First-principles data

With r2SCAN, we obtain for Sr2Ag2Sn3 [C2/m, no. 12] a reflectance at 450 nm of 53 %, a reflectance at 550 nm of 57 %, a reflectance at 633 nm of 58 % and a reflectance at 650 nm of 59 %.
Calculations on Cu2PSe4 [I-42m, no. 121] with r2SCAN yield a reflectance at 450 nm of 23 %, a reflectance at 550 nm of 22 %, a reflectance at 633 nm of 24 % and a reflectance at 650 nm of 22 %.
With r2SCAN, we obtain for FeIr6Ga [P4/mmm, no. 123] a reflectance at 450 nm of 72 %, a reflectance at 550 nm of 73 %, a reflectance at 633 nm of 71 % and a reflectance at 650 nm of 71 %.
Calculations on CaAgAuGa2 [Imm2] with r2SCAN yield a reflectance at 450 nm of 60 %, a reflectance at 550 nm of 67 %, a reflectance at 633 nm of 63 % and a reflectance at 650 nm of 62 %.
Calculations on Sr4Ag2O [I4/mmm] with r2SCAN yield a reflectance at 450 nm of 10 %, a reflectance at 550 nm of 55 %, a reflectance at 633 nm of 62 % and a reflectance at 650 nm of 63 %.
Calculations on YTiIr2Al [I-4m2, no. 119] with r2SCAN yield a reflectance at 450 nm of 51 %, a reflectance at 550 nm of 49 %, a reflectance at 633 nm of 47 % and a reflectance at 650 nm of 47 %.
Calculations on Cu4Al3 [R-3] with r2SCAN yield a reflectance at 450 nm of 68 %, a reflectance at 550 nm of 66 %, a reflectance at 633 nm of 65 % and a reflectance at 650 nm of 65 %.
Calculations on EuIr2B2 [Fddd, no. 70] with r2SCAN yield a reflectance at 450 nm of 39 %, a reflectance at 550 nm of 39 %, a reflectance at 633 nm of 38 % and a reflectance at 650 nm of 38 %.
Calculations on Sc3Zr4Al [Immm, no. 71] with r2SCAN yield a reflectance at 450 nm of 58 %, a reflectance at 550 nm of 56 %, a reflectance at 633 nm of 56 % and a reflectance at 650 nm of 56 %.